DFT results

| compound | space group | case | method | remark | result |
|---|---|---|---|---|---|
| AuSn with cobalt occupying 2 out of 10 gold sites | - | - | r2SCAN | - | volume change on formation from the elements -1.54 %; enthalpy of formation -0.143 eV/atom; E_hull (compound itself excluded from the hull) 0.024 eV/atom |
| MgCoF4 | I41md | - | r2SCAN+U | - | constant-volume heat capacity at 50 K 15.6 J/(mol K); constant-volume heat capacity at 100 K 51.6 J/(mol K); constant-volume heat capacity at 200 K 102.6 J/(mol K); constant-volume heat capacity at 298 K 124.2 J/(mol K); constant-volume heat capacity at 600 K 142.2 J/(mol K); constant-volume heat capacity at 1000 K 147.0 J/(mol K) |
| Ba2LaAl2Sb4 | C2/m, No. 12 | - | r2SCAN+rVV10 | - | distance to the convex hull 62 meV/atom; cohesive energy 3.97 eV per atom; density of states at the Fermi level 0.43 per eV per atom; Sommerfeld parameter γ from the bare DOS at EF 9.18 mJ/(mol K²); ρ_calc 5.34 g/cm^3; SOC-corrected formation energy -0.927 eV per atom |
| (110) Ni8Cu surface | I4/mmm, No. 139 | 5.2 Å thick film | PBEsol+DMFT | - | coefficient of the T-linear term in the electronic heat capacity 313.74 mJ/(mol K²) |
| Cu4Zn3Ga2 | R-3m | - | r2SCAN | - | distance to the convex hull 23 meV/atom; cohesive energy 2.95 eV per atom; density of states at the Fermi level 0.25 per eV per atom; Sommerfeld parameter γ from the bare DOS at EF 5.31 mJ/(mol K²); ρ_calc 7.99 g/cm^3 |
| Ag3Bi3MnSe8 | R-3m, No. 166 | - | r2SCAN+rVV10 | - | constant-volume heat capacity at 50 K 201 J/(mol K); constant-volume heat capacity at 100 K 308 J/(mol K); constant-volume heat capacity at 200 K 354 J/(mol K); constant-volume heat capacity at 298 K 364 J/(mol K); constant-volume heat capacity at 600 K 372 J/(mol K); constant-volume heat capacity at 1000 K 374 J/(mol K) |
| SrAu2Ga2 | I4/mmm, No. 139 | - | r2SCAN | - | distance to the convex hull 31 meV/atom; cohesive energy 3.47 eV per atom; density of states at the Fermi level 0.47 per eV per atom; Sommerfeld parameter γ from the bare DOS at EF 5.50 mJ/(mol K²); ρ_calc 9.57 g/cm^3; SOC-corrected formation energy -0.619 eV per atom |
| glassy (SnO2)0.54(Ga2O3)0.255(In2O3)0.204 | - | - | r2SCAN+rVV10 | a learned potential made the glass | vibrational contribution to the entropy at room temperature 2.44 k_B per atom; E_ZPE 67.4 meV/atom |
| CuIn5 | I4/mcm | - | r2SCAN | - | cohesive energy 2.63 eV per atom; density of states at the Fermi level 0.39 per eV per atom; Sommerfeld parameter γ from the bare DOS at EF 5.52 mJ/(mol K²); ρ_calc 7.57 g/cm^3 |
| Zr3NbRu4B8 | Pm, No. 6 | - | r2SCAN, harmonic | - | ω_upper/ω_lower of the lowest phonon gap (r2SCAN, 1 if none) 1.63; r2SCAN zero-point vibrational energy 71.5 meV/atom; r2SCAN phonon entropy Sph(298 K) 294 J/(mol K) |
| Cs3Au2Br7 | I4/mmm, No. 139 | - | r2SCAN+rVV10 | - | distance to the convex hull 36 meV/atom; cohesive energy 2.86 eV per atom; density of states at the Fermi level 0.13 per eV per atom; Sommerfeld parameter γ from the bare DOS at EF 3.6 mJ/(mol K²); ρ_calc 5.52 g/cm^3; SOC-corrected formation energy -1.157 eV per atom |
| MnRu2 | Cmcm | - | r2SCAN | - | distance to the convex hull 35 meV/atom; cohesive energy 5.32 eV per atom; density of states at the Fermi level 0.82 per eV per atom; Sommerfeld parameter γ from the bare DOS at EF 5.82 mJ/(mol K²); ρ_calc 10.58 g/cm^3 |
| Mg2CdO3 | P-3m1 | - | harmonic phonons in HSE06 (as a correction to r2SCAN's) | - | phonon entropy at 298 K calculated with the HSE06 hybrid functional 112.2 J/(mol K); CV (298 K, harmonic, HSE06) 120.0 J/(mol K); upper-to-lower edge frequency ratio of the lowest phonon band gap (HSE06, 1 if no gap) 1; HSE06 highest zone-center phonon frequency without the non-analytical correction 605 cm⁻¹; minimum phonon frequency ω_min from the HSE06 hybrid functional (negative if imaginary, otherwise 0) 0 cm⁻¹; lowest HSE06 optical phonon frequency at Γ (negative if imaginary) 129 cm⁻¹ |
| Ti4GaN2 | Cmcm, No. 63 | - | PBEsol+DMFT at 600 K with a fixed double counting | - | magnetic-ion character at the poorer band edge in DMFT, set to 0 if gapless or if a wide band determines the gap 0.00 %; electronic heat capacity coefficient by DMFT 9.8 mJ/(mol K²) |
| TiSi2-type titanium digermanide (TiGe2) | - | -0.5% biaxial strain parallel to (010) | PBEsol+DMFT | - | coefficient of the T-linear term in the electronic heat capacity 2.856 mJ/(mol K²) |
| Y4RuRh | C2/c | - | r2SCAN | - | distance to the convex hull 19 meV/atom; cohesive energy 5.19 eV per atom; density of states at the Fermi level 0.63 per eV per atom; Sommerfeld parameter γ from the bare DOS at EF 8.94 mJ/(mol K²); ρ_calc 6.15 g/cm^3 |
| La6Mg4Pd13 | Im-3m, No. 229 | - | r2SCAN | - | distance to the convex hull 3 meV/atom; cohesive energy 4.46 eV per atom; density of states at the Fermi level 0.32 per eV per atom; Sommerfeld parameter γ from the bare DOS at EF 17.5 mJ/(mol K²); ρ_calc 8.05 g/cm^3 |
| IrNi5 | Cmmm, No. 65 | -1.5% biaxial strain parallel to (010) | PBEsol+DMFT | - | coefficient of the T-linear term in the electronic heat capacity 39.948 mJ/(mol K²) |
| Rb3TlCu2F9 | P-3m1 | - | r2SCAN | - | distance to the convex hull 55 meV/atom; cohesive energy 3.68 eV per atom; density of states at the Fermi level 0.13 per eV per atom; Sommerfeld parameter γ from the bare DOS at EF 4.7 mJ/(mol K²); ρ_calc 5.46 g/cm^3; SOC-corrected formation energy -2.333 eV per atom |
| FeIr6Cu | P4/mmm | -1.2% uniaxial strain along [110] | PBEsol+DMFT | - | coefficient of the T-linear term in the electronic heat capacity 30.416 mJ/(mol K²) |
| Sc4TiS8 | R-3m, No. 166 | - | r2SCAN, quasi-harmonic to first order, at constant pressure, with the electrons' part, if any | - | heat capacity at constant pressure at room temperature (r2SCAN) 302 J/(mol K) |
| LaPtAl3 | I4mm, No. 107 | - | r2SCAN | - | distance to the convex hull 0.0 meV/atom; cohesive energy 5.00 eV per atom; density of states at the Fermi level 0.48 per eV per atom; Sommerfeld parameter γ from the bare DOS at EF 5.65 mJ/(mol K²); ρ_calc 6.75 g/cm^3; SOC-corrected formation energy -0.919 eV per atom |
| NaPbIn2I6 | R3, No. 146 | - | r2SCAN+rVV10 | - | distance to the convex hull 81 meV/atom; cohesive energy 2.54 eV per atom; density of states at the Fermi level 0.33 per eV per atom; Sommerfeld parameter γ from the bare DOS at EF 7.7 mJ/(mol K²); ρ_calc 5.00 g/cm^3; SOC-corrected formation energy -0.683 eV per atom |
| Sc5Ir4In | P4/mmm | - | r2SCAN | - | distance to the convex hull 0.0 meV/atom; cohesive energy 6.12 eV per atom; density of states at the Fermi level 0.23 per eV per atom; Sommerfeld parameter γ from the bare DOS at EF 5.5 mJ/(mol K²); ρ_calc 10.29 g/cm^3; SOC-corrected formation energy -0.999 eV per atom |